LDA run on Sc4AsTe3 (Cmmm), Sb substituting for As, 1 in 4 finished: density of states within about 0.4 eV of the Fermi level = 0.631 states/eV per atom
r2SCAN run on Pd₉Ni₂Se (P4/mmm, no. 123), cell parameters taken from Pd₉Ni₂Te finished: density of states within about 0.4 eV of the Fermi level = 1.203 states/eV per atom, spin polarisation near the Fermi level = -43.55 %, largest spin moment on one atom = 1.004 μB
SOGGA run on Re₃SnS₆Se₂ (P3m1, no. 156) finished: density of states within about 0.4 eV of the Fermi level = 0.579 states/eV per atom
HSE06 run on MoPt2Si3 (Pmc21), neutral Pt vacancy (10-fold site), 24-atom cell finished: density of states within about 0.4 eV of the Fermi level = 0.200 states/eV per atom
HISS run on Sr₂CaAu₂ (P4/mbm, no. 127), neutral missing Au atom (v_Au), 40-atom simulation cell finished: density of states within about 0.4 eV of the Fermi level = 0.500 states/eV per atom
HSE06 run on Fe3GaPb2 (P6/mmm) finished: density of states within about 0.4 eV of the Fermi level = 0.410 states/eV per atom, largest spin moment on one atom = 3.108 μB
vdW-DF3-opt2 run on ZrPt₅As (P4/mmm, no. 123), Sn replacing As (Sn_As), 1 of 4 replaced finished: density of states within about 0.4 eV of the Fermi level = 0.407 states/eV per atom
rVV10 run on C₁₈H₈N₄Te₂ (C2/m, no. 12), +2% equibiaxial strain in (001) finished: density of states within about 0.4 eV of the Fermi level = 0.147 states/eV per atom, energy relative to the unstrained cell = 0.877 meV/atom, mean in-plane stress, positive in tension = 0.621 GPa
r2SCAN run on TaV₂Nb₂Si₁₀ (I4/mmm, no. 139), P = 2.5 GPa finished: density of states within about 0.4 eV of the Fermi level = 0.339 states/eV per atom
HSE06 run on Ba4TeSI2 (P2/m) finished: density of states within about 0.4 eV of the Fermi level = 0.419 states/eV per atom
HSE03 run on NbAuAl₂ (P4/mmm, no. 123), neutral antisite Al on the Nb sublattice (Al_Nb), 32-atom simulation cell finished: density of states within about 0.4 eV of the Fermi level = 0.341 states/eV per atom
HSE03 run on TiNbMoGa (Cmm2, no. 35) finished: density of states within about 0.4 eV of the Fermi level = 0.385 states/eV per atom
PBEsol run on Mo₃Ge₂Si₄ (I4/mmm, no. 139), Bi replacing Ge (Bi_Ge), Bi doping level: 10% finished: density of states within about 0.4 eV of the Fermi level = 0.186 states/eV per atom
mBEEF run on Ag₃SnTe₄ (Pmn2₁, no. 31) finished: density of states within about 0.4 eV of the Fermi level = 0.492 states/eV per atom
r2SCAN run on HfPtGa₆ (R3̄m, no. 166), Ta replacing Hf (Ta_Hf), Ta doping level: 12.5% finished: density of states within about 0.4 eV of the Fermi level = 0.275 states/eV per atom
WC run on RhIn2 (Pnma) finished: density of states within about 0.4 eV of the Fermi level = 0.383 states/eV per atom
HISS run on Zr₃S₃Se₂Te (P3m1, no. 156), P replacing Se (P_Se) (site 2 of 2), P doping level: 7.14% finished: density of states within about 0.4 eV of the Fermi level = 0.052 states/eV per atom
PBEsol run on Nb₂AlW₁₂ (I4/m, no. 87), applied [110]–[001] shear of +4.5% finished: density of states within about 0.4 eV of the Fermi level = 0.559 states/eV per atom, energy relative to the unstrained cell = 12.28 meV/atom, shear stress = 5.544 GPa
PBEsol run on Nb₈Pd (I4/mmm, no. 139) finished: density of states within about 0.4 eV of the Fermi level = 0.917 states/eV per atom
r2SCAN run on Ba4Au3Al (Pmm2), neutral Al-on-Au antisite (site 2 of 3), 32-atom cell finished: density of states within about 0.4 eV of the Fermi level = 0.790 states/eV per atom
r2SCAN run on η-manganese(II) nitride, spin-paired calculation finished: density of states within about 0.4 eV of the Fermi level = 1.615 states/eV per atom, energy relative to the ferromagnetic start = 1012 meV per Mn atom
PBEsol run on CaZr₃N₄ (P6₃/mmc, no. 194) finished: density of states within about 0.4 eV of the Fermi level = 0.253 states/eV per atom
HSEsol run on Nb₁₀MoW (C2/m, no. 12) finished: density of states within about 0.4 eV of the Fermi level = 0.996 states/eV per atom
HSE03 run on Y₃Au₃Ag₃Al₂Ga (Imm2, no. 44), uniaxial strain ∥ [001]: +3.6% finished: density of states within about 0.4 eV of the Fermi level = 0.324 states/eV per atom, energy relative to the unstrained cell = 3.453 meV/atom, uniaxial stress, positive in tension = 1.410 GPa